Simulation summary

[HSE06] Nb2Pd3Se8 [Pbam], Pd-on-Nb antisite: transition level above valence band (0/-1) = 0.66 eV, transition level below conduction band (0/-1) = 0.35 eV
[r2SCAN] Ba4RhBi [C2/c]: site moments (Rh) = 0.06 μB
[r2SCAN] YScO2 [R-3m]: formation energy = -3.16 eV per atom
[r2SCAN] YPt2Ga2 [I4/mmm]: field gradient Vzz (Y) = 9.49 ×10²¹ V/m², field gradient's asymmetry (Y) = 0.00, field gradient Vzz (Ga) = -2.88 ×10²¹ V/m², field gradient's asymmetry (Ga) = 0.00, quadrupole coupling size (Ga) = 11.9 MHz, highest NQR line (Ga) = 5.96 MHz
[MS1] Sr2BaIn [P4mm], in the Sr2BaAl lattice: density of states within about 0.2 eV of the Fermi level = 0.720 states/eV per atom, mean Fermi velocity = 3.262 10⁵ m/s
[r2SCAN] Sr2CuO2F2 [I4/mmm], T = 600 K: frequency below which heat is carried in 100 nm grains (50%) = 98 cm-1, frequency below which heat is carried in 100 nm grains (90%) = 279 cm-1
[r2SCAN] V2RuB2 [P4/mbm]: plasma frequency = 3.88 eV, rms Fermi velocity = 2.94 ×10⁵ m/s, resistivity times mean free path = 10.6 ×10⁻¹⁶ Ω m², lowest plasma frequency = 3.87 eV, highest plasma frequency = 3.88 eV, resistivity times mean free path along best axis = 10.4 ×10⁻¹⁶ Ω m²
[r2SCAN] Ba2AgGa3Al4 [P-4m2], neutral vacancy on the Ag sublattice, at the Ag-rich extreme: unrelaxed formation energy = 1.14 eV, change of net moment = 0.0 μB